First-principles data

| Formula | Symmetry | Method | Result |
|---|---|---|---|
| rhombohedral LaAlO3 | R-3c | r2SCAN+rVV10 | cell volume (hexagonal axes) 324.6 Å³; number of atoms in the cell 30; volume per atom 10.82 Å³ |
| CaGeBr4 | C2 | r2SCAN+rVV10 | unit-cell volume 371.6 Å³; number of atoms in the cell 12 |
| LiNH2O3 | P21/c | rev-vdW-DF2 | unit cell volume 284.0 Å³; number of atoms in the cell 28 |
| GaAl2B3N6 | Cm | PBE+D3(BJ) | conventional cell volume 213.3 Å³; number of atoms in the cell 24; volume per atom 8.889 Å³ |
| Ag2HfSiO5 | Pna21 | r2SCAN+rVV10 | conventional cell volume (Z = 8) 945.4 Å³; volume per atom 13.13 Å³ |
| TiIrAl4 | Cmmm | MS1 | unit cell volume (Z = 2) 221.4 Å³ |
| CaCl2-type CaBr2 | Pnnm | r²SCAN | unit-cell volume (6 atoms) 198.1 Å³; volume per atom 33.01 Å³ |
| InGa4N4Sb | Cm | GGA-PBEsol | cell volume 292.3 Å³; number of atoms in the cell 20 |
| CsCrTe2 | R-3m | r²SCAN | volume of the unit cell (hexagonal axes, 12 atoms) 395.4 Å³ |
| Zn3BeS2Te2 | Pm | PET-OMAD-S+D3(BJ) (machine-learned potential) | volume of the conventional unit cell (Z = 1) 170.3 Å³; volume per atom 21.28 Å³ |
| InAl4BP6 | Cm | HSE06 | conventional cell volume 472.3 Å³; number of atoms in the cell 24 |
| Hf3TaSi8 | C222 | GGA-PBE | unit cell volume 378.0 Å³; number of atoms in the cell 24 |
| TaMo3W2Al2 | I4mm | GGA-PBEsol | unit cell volume (16 atoms) 249.4 Å³ |
| RuIr3 | Cmmm | vdW-DF3-opt2 | volume of the unit cell 112.9 Å³; number of atoms in the cell 8 |
| PtBiS | P213 | PET-MAD-S 1.6 (machine-learned potential) | cell volume V (12 atoms) 257.4 Å³; volume per atom 21.45 Å³ |
| Zr4Co4Si7 | I4/mmm | r²SCAN | unit cell volume (60 atoms) 835.2 Å³ |
| CuAlSn | I4mm | AM05 | unit cell volume 105.3 Å³; number of formula units Z 2 |
| KYF4 | R-3m | r2SCAN+SOC | unit-cell volume (hexagonal axes) 284.7 Å³; number of formula units Z 3; volume per atom 15.82 Å³ |
| Mg3As2 | Pn-3m | PBEsol+D3(BJ) | conventional cell volume (Z = 2) 225.5 Å³ |
| Rb3Na(TeO3)2 | P-3 | r2SCAN+rVV10 | unit cell volume 233.4 Å³; number of formula units Z 1; volume per atom 19.45 Å³ |
| ZrAu | P4/nmm | GGA-PBEsol | unit cell volume (Z = 2) 77.38 Å³ |
| Zr2Ta5NbO12 | P1 | SevenNet-0 (machine-learned potential) | volume of the conventional unit cell 286.0 Å³; number of formula units Z 1; volume per atom 14.30 Å³ |
| hexagonal close-packed Ti | - | GFN1-xTB (tight binding) | unit cell volume 36.45 Å³; number of atoms in the cell 2 |
| MgIr2ZnGa2 | P-3m1 | r2SCAN+SOC | unit cell volume 86.73 Å³; number of atoms in the cell 6; volume per atom 14.45 Å³ |